Ba2WN3 in P-1 / DFT-r2SCAN / vibrational entropy (50 K): 24.0 J/(mol K) / vibrational entropy (100 K): 65.4 J/(mol K) / vibrational entropy (200 K): 129.6 J/(mol K) / vibrational entropy (298 K): 175.8 J/(mol K) / vibrational entropy (600 K): 268.8 J/(mol K) / vibrational entropy (1000 K): 342.6 J/(mol K)
orthorhombic MnFe2Ge2 in #51 / DFT-r2SCAN / energy above hull: 65 meV/atom / cohesive energy: 4.11 eV/atom / states at Fermi level: 0.45 per eV per atom / unenhanced Sommerfeld coefficient: 5.25 mJ/(mol K²) / density: 7.36 g/cm³
tetragonal Y2Ni2Pt5Cu in #127 / DFT-r2SCAN / energy above hull: 37 meV/atom / cohesive energy: 5.74 eV/atom / states at Fermi level: 0.51 per eV per atom / unenhanced Sommerfeld coefficient: 12.0 mJ/(mol K²) / density: 13.74 g/cm³ / formation energy with spin-orbit coupling: -0.733 eV/atom
cubic ZrAuGa in #216 / DFT-PBEsol / lowest optical phonon at the zone centre (negative if imaginary): 166.1 cm⁻¹ / mean linear thermal expansion coefficient at 300 K: 8.056 10⁻⁶/K / mean Grüneisen parameter at 300 K: 1.612 / heat capacity at constant pressure at 300 K: 72.12 J/(mol K) / entropy at 298.15 K: 106.26 J/(mol K) / birefringence (extraordinary less ordinary index): 0.000
Ti2Co5AlB2 in P4/mbm / DFT-r2SCAN / energy above hull: 41 meV/atom / cohesive energy: 5.43 eV/atom / states at Fermi level: 0.41 per eV per atom / unenhanced Sommerfeld coefficient: 9.6 mJ/(mol K²) / density: 6.99 g/cm³
Li2MnSnS4 in Pc / DFT-r2SCAN / vibrational entropy (50 K): 24.0 J/(mol K) / vibrational entropy (100 K): 70.4 J/(mol K) / vibrational entropy (200 K): 156.8 J/(mol K) / vibrational entropy (298 K): 223.2 J/(mol K) / vibrational entropy (600 K): 353.6 J/(mol K) / vibrational entropy (1000 K): 453.6 J/(mol K)
tetragonal TaRu3Al2 in #123 / PBEsol+DMFT / electronic heat capacity coefficient γ: 4.458 mJ/(mol K²)
Ca4PdN in C2/c / DFT-r2SCAN / energy above hull: 96 meV/atom / cohesive energy: 3.49 eV/atom / states at Fermi level: 0.40 per eV per atom / unenhanced Sommerfeld coefficient: 5.58 mJ/(mol K²) / density: 3.07 g/cm³
AgIn4SbSe8 in R3m / r2SCAN+rVV10 / isochoric heat capacity (50 K): 155 J/(mol K) / isochoric heat capacity (100 K): 266 J/(mol K) / isochoric heat capacity (200 K): 323 J/(mol K) / isochoric heat capacity (298 K): 337 J/(mol K) / isochoric heat capacity (600 K): 346 J/(mol K) / isochoric heat capacity (1000 K): 349 J/(mol K)
tetragonal ScZrSb in #139 / DFT-r2SCAN / energy above hull: 7 meV/atom / cohesive energy: 4.92 eV/atom / states at Fermi level: 1.08 per eV per atom / unenhanced Sommerfeld coefficient: 7.62 mJ/(mol K²) / density: 6.19 g/cm³ / formation energy with spin-orbit coupling: -0.835 eV/atom
orthorhombic Ca2ZnSb2 in #72 / r2SCAN+rVV10 / isochoric heat capacity (50 K): 50.0 J/(mol K) / isochoric heat capacity (100 K): 93.0 J/(mol K) / isochoric heat capacity (200 K): 115.0 J/(mol K) / isochoric heat capacity (298 K): 120.5 J/(mol K) / isochoric heat capacity (600 K): 123.5 J/(mol K) / isochoric heat capacity (1000 K): 124.5 J/(mol K)
tetragonal CoRhNi10 in #139 / PBEsol+DMFT / electronic heat capacity coefficient γ: 205.7 mJ/(mol K²)
rhombohedral MgB in #166 / PET-OMAD-S (machine-learned potential) / lowest optical phonon at the zone centre (negative if imaginary): 217.5 cm⁻¹ / mean linear thermal expansion coefficient at 300 K: 6.721 10⁻⁶/K / thermal expansion coefficient across the c axis at 300 K: 6.796 10⁻⁶/K / thermal expansion coefficient along the c axis at 300 K: 6.570 10⁻⁶/K / mean Grüneisen parameter at 300 K: 0.807 / heat capacity at constant pressure at 300 K: 35.48 J/(mol K)
orthorhombic TbNiGa2 in #63 / DFT-r2SCAN / vibrational entropy (50 K): 15.2 J/(mol K) / vibrational entropy (100 K): 50.4 J/(mol K) / vibrational entropy (200 K): 106.4 J/(mol K) / vibrational entropy (298 K): 143.6 J/(mol K) / vibrational entropy (600 K): 211.6 J/(mol K) / vibrational entropy (1000 K): 262.0 J/(mol K)
cubic Co2GeS4 in #227 / DFT-r2SCAN / energy above hull: 93 meV/atom / cohesive energy: 3.98 eV/atom / states at Fermi level: 0.37 per eV per atom / unenhanced Sommerfeld coefficient: 6.09 mJ/(mol K²) / density: 4.61 g/cm³
Sr2GaBr in P21/m / r2SCAN+rVV10 / energy above hull: 1 meV/atom / cohesive energy: 3.28 eV/atom / states at Fermi level: 0.15 per eV per atom / unenhanced Sommerfeld coefficient: 1.40 mJ/(mol K²) / density: 4.29 g/cm³
Ba2ZnSe2F2 in P-4m2 / DFT-r2SCAN / isochoric heat capacity (50 K): 61.6 J/(mol K) / isochoric heat capacity (100 K): 119.7 J/(mol K) / isochoric heat capacity (200 K): 156.1 J/(mol K) / isochoric heat capacity (298 K): 165.9 J/(mol K) / isochoric heat capacity (600 K): 172.2 J/(mol K) / isochoric heat capacity (1000 K): 173.6 J/(mol K)
tetragonal NiPd5P in #123 / DFT-r2SCAN / energy above hull: 44 meV/atom / cohesive energy: 4.35 eV/atom / states at Fermi level: 0.37 per eV per atom / unenhanced Sommerfeld coefficient: 6.09 mJ/(mol K²) / density: 10.12 g/cm³
amorphous hafnium lutetium strontium oxide (Hf0.85Lu0.09Sr0.06O1.895) / r2SCAN+rVV10 (remark: a learned potential made the glass) / vibrational entropy at 300 K: 2.55 k_B per atom / zero-point energy: 65.4 meV/atom
hexagonal UNbB4 in #191 / DFT-r2SCAN / energy above hull: 0.0 meV/atom / cohesive energy: 6.89 eV/atom / states at Fermi level: 0.37 per eV per atom / unenhanced Sommerfeld coefficient: 5.28 mJ/(mol K²) / density: 10.18 g/cm³ / formation energy with spin-orbit coupling: -0.796 eV/atom
amorphous Zr65N35 / DFT-r2SCAN (remark: a learned potential made the glass; some cells are partly ordered) / vibrational entropy at 300 K: 3.10 k_B per atom / zero-point energy: 49.5 meV/atom
orthorhombic CeRhGa in #62 / DFT-r2SCAN / energy above hull: 25 meV/atom / cohesive energy: 4.95 eV/atom / states at Fermi level: 1.29 per eV per atom / unenhanced Sommerfeld coefficient: 9.15 mJ/(mol K²) / density: 8.71 g/cm³
cubic MgIrRhAl in #216 / PBEsol+DMFT / electronic heat capacity coefficient γ: 2.524 mJ/(mol K²)
MgIn5 in P-6m2 / DFT-r2SCAN / cohesive energy: 2.29 eV/atom / states at Fermi level: 0.44 per eV per atom / unenhanced Sommerfeld coefficient: 6.18 mJ/(mol K²) / density: 6.50 g/cm³